Computed values

Calculations on Al2PdNi7 (P4/m) with DFT (r2SCAN) yield a formation enthalpy of -0.31 eV/atom.